BaSrCu2 (R3m) by r²SCAN+rVV10 -> density 4.48 g/cm³, energy above competing phases 3 meV/atom, cohesive energy 3.14 eV/atom, states at Fermi level 0.46 per eV per atom
manganese dibromide (Pnnm, no. 58) by r²SCAN+U+rVV10 -> density 4.50 g/cm³; vs measured: MnBr2 (hexagonal, P-3m1): density 4.39 g/cm³
NaH$_{2}$P$_{3}$O$_{6}$F$_{6}$ (Pbcn, no. 60) by r²SCAN+rVV10 -> density 2.27 g/cm³, cohesive energy 4.55 eV/atom
ScTcB$_{2}$ (Pnma, no. 62) by DFT-r2SCAN -> density 5.99 g/cm³, energy above competing phases 9 meV/atom, cohesive energy 6.41 eV/atom, states at Fermi level 0.11 per eV per atom
Cs$_{2}$RbAu$_{3}$ (Immm, no. 71) by DFT-r2SCAN -> density 6.60 g/cm³, energy above competing phases 32 meV/atom, cohesive energy 2.38 eV/atom
AcNi2Th2N5 (Immm) by DFT-PBEsol -> density 10.55 g/cm³, states at Fermi level 0.35 per eV per atom
Ge$_{3}$SeS$_{2}$ (Pnma, no. 62) by DFT-r2SCAN -> density 4.33 g/cm³, energy above competing phases 44 meV/atom, cohesive energy 3.58 eV/atom
Sr2As2O3Se2 (C2/c) by DFT-r2SCAN -> density 4.58 g/cm³, energy above competing phases 49 meV/atom, cohesive energy 4.35 eV/atom
Hf$_{5}$Ni$_{8}$Ga$_{3}$ (Pm$\bar{3}$m, no. 221) by DFT-PBE -> density 11.05 g/cm³, energy above competing phases 115 meV/atom, cohesive energy 5.34 eV/atom, states at Fermi level 0.68 per eV per atom
LuAl$_{2}$SbTe$_{6}$ (Pm, no. 6) by r²SCAN+D3 -> density 5.67 g/cm³, energy above competing phases 41 meV/atom
Sr$_{2}$MnSnO$_{6}$ (I4/m, no. 87) by DFT-r2SCAN -> density 6.12 g/cm³, cohesive energy 5.23 eV/atom
magnesium germanium nitride (Pmc2$_{1}$, no. 26) by r²SCAN+rVV10 -> density 4.46 g/cm³, energy above competing phases 38 meV/atom, cohesive energy 4.62 eV/atom; vs measured: MgGeN2 (Pna21): density 4.41 g/cm³ (X-ray density, X-ray powder diffraction)
NaVWO$_{6}$ (Cc, no. 9) by DFT-r2SCAN -> density 4.56 g/cm³, energy above competing phases 58 meV/atom, cohesive energy 5.78 eV/atom
LiNi$_{2}$P$_{2}$ (I4/mmm, no. 139) by DFT-PBEsol -> density 4.90 g/cm³, states at Fermi level 0.49 per eV per atom
Li$_{8}$SrPt (Fm$\bar{3}$m, no. 225) by DFT-r2SCAN -> density 2.30 g/cm³, energy above competing phases 99 meV/atom, cohesive energy 2.12 eV/atom, states at Fermi level 0.41 per eV per atom
Na$_{3}$Tl (Pm$\bar{3}$n, no. 223) by DFT-r2SCAN -> density 3.83 g/cm³, energy above competing phases 26 meV/atom, cohesive energy 1.41 eV/atom, states at Fermi level 0.46 per eV per atom